{"compound": "RhCu2Al3", "space_group": "P-3m1, trigonal", "method": "DFT-r2SCAN", "unit cell volume [Å³]": 78.23, "number of formula units Z": 1}
{"compound": "MoNiB2", "space_group": "Pnma, orthorhombic", "method": "DFT-r2SCAN", "unit cell volume (Z = 4) [Å³]": 145.4}
{"compound": "chromium", "space_group": "Fm-3m, cubic", "method": "ADP (force field)", "unit cell volume [Å³]": 53.70, "number of atoms in the cell": 4}
{"compound": "Sr2AgBi", "space_group": "Fm-3m", "method": "DFT-r2SCAN", "unit cell volume (Z = 4) [Å³]": 517.8}
{"compound": "Sc2Ru4BCSi2", "space_group": "Amm2, orthorhombic", "method": "DFT-PBEsol", "unit cell volume (20 atoms) [Å³]": 261.5}
{"compound": "Cu7Ge2", "space_group": "P-62m, hexagonal", "method": "DFT-PBEsol", "unit cell volume [Å³]": 111.1, "number of formula units Z": 1}
{"compound": "TiP2O6F2", "space_group": "P-3, trigonal", "method": "vdW-DF3-opt2", "unit cell volume (11 atoms) [Å³]": 143.3}
{"compound": "ScZrSi2Bi2", "space_group": "P4mm, tetragonal", "method": "optB86b-vdW", "unit cell volume (6 atoms) [Å³]": 130.0, "volume per atom [Å³]": 21.67}
{"compound": "Sc2InGaN4", "space_group": "C2/m, monoclinic", "method": "HISS", "unit cell volume [Å³]": 175.5, "number of atoms in the cell": 16}
{"compound": "HfZrCN", "space_group": "P3m1", "method": "PW91", "unit cell volume [Å³]": 49.95, "number of atoms in the cell": 4, "volume per atom [Å³]": 12.49}
{"compound": "forsterite (Mg2SiO4)", "space_group": "Pnma", "method": "DFT-HSE06", "unit cell volume (Z = 4) [Å³]": 289.8}
{"compound": "Rb4SeTe", "space_group": "P4/mmm, tetragonal", "method": "DFT (LDA)", "unit cell volume [Å³]": 259.8, "number of atoms in the cell": 6, "volume per atom [Å³]": 43.29}